{"formula": "grossular (Ca3Al2Si3O12)", "case": "Mg_Al", "xc": "r2SCAN with HSE06 band edges", "remark": "further charges may be stable", "unpaired electrons (charge 0)": 1, "unpaired electrons (charge -1)": 0.00}
{"formula": "Ca2HfO4", "sg": "Pbam", "case": "Al on Hf's site", "xc": "r2SCAN with HSE06 band edges", "unpaired electrons (charge +1)": 0.00, "unpaired electrons (charge 0)": 1, "unpaired electrons (charge -1)": 0.00}
{"formula": "Mg2SiSe4", "sg": "Pnma, no. 62", "case": "V_Mg, Wyckoff 4c, x = 0.23, y = 0.25, z = 0.49", "xc": "r2SCAN with HSE06 band edges", "remark": "further charges may be stable", "unpaired electrons (charge +2)": 0.00, "unpaired electrons (charge 0)": 0.00, "unpaired electrons (charge -1)": 1, "unpaired electrons (charge -2)": 0.00}
{"formula": "Sr3Ga2P4", "sg": "C2/c, no. 15", "case": "V_P, 8f lattice site located at 0.16, 0.08, 0.58", "xc": "r2SCAN with HSE06 band edges", "remark": "further charges may be stable", "unpaired electrons (charge +3)": 0.00, "unpaired electrons (charge +2)": 1, "unpaired electrons (charge +1)": 0.00, "unpaired electrons (charge 0)": 1, "unpaired electrons (charge -1)": 0.00}
{"formula": "Er3CuSnS7", "sg": "P63, no. 173", "case": "Al_Sn", "xc": "r2SCAN with HSE06 band edges", "remark": "further charges may be stable", "unpaired electrons (charge 0)": 1, "unpaired electrons (charge -1)": 0.00}
{"formula": "GaAlF6", "sg": "R-3, no. 148", "case": "Mg_Al", "xc": "r2SCAN with HSE06 band edges", "remark": "further charges may be stable", "unpaired electrons (charge 0)": 1, "unpaired electrons (charge -1)": 0.00}
{"formula": "β-GeSe2", "case": "Al_Ge, atomic position 4e: 0.33, 0.69, 0.23", "xc": "r2SCAN+rVV10 with HSE06 band edges", "unpaired electrons (charge +1)": 0.00, "unpaired electrons (charge 0)": 1, "unpaired electrons (charge -1)": 0.00}
{"formula": "ZnAlSbTe", "sg": "R3m", "case": "Fe on Zn's site", "xc": "r2SCAN+rVV10 with HSE06 band edges", "unpaired electrons (charge +1)": 5, "unpaired electrons (charge 0)": 4, "unpaired electrons (charge -1)": 3}